First-principles data

| formula | symmetry | method | ħω_ph at 50% of cumulative ρ(77 K) [meV] |
|---|---|---|---|
| LaPtGa6 | No. 123 | r2SCAN meta-GGA | 9.5 |
| BiPtSe | P213 | r2SCAN meta-GGA | 8.9 |
| TiNiAs | No. 62 | r2SCAN meta-GGA | 15 |
| YCuAl | No. 189 | r2SCAN meta-GGA | 14 |
| Heusler Cu2HfAl | No. 225 | r2SCAN meta-GGA | 8.1 |
| Ta2Ge | I4/mcm | PBEsol+SOC | 11 |
| PrCuIn | No. 189 | r2SCAN meta-GGA | 9.7 |
| Ti3SnC2 MAX phase | No. 194 | r2SCAN meta-GGA | 17 |
| BaCa2Ag2Sn2 | R-3m | PBEsol+SOC | 8.9 |
| L21 YPd2In | - | r2SCAN meta-GGA | 5.9 |
| PdAu2Zn2 | No. 166 | PBEsol+SOC | 5.2 |
| LaTe3 | Cmcm | PBEsol+SOC | 9.6 |
| half-Heusler MgCuSb | F-43m | r2SCAN meta-GGA | 12 |
| TiZnGaAl | No. 47 | r2SCAN meta-GGA | 20 |
| La2NiSb4 | No. 115 | PBEsol+SOC | 11 |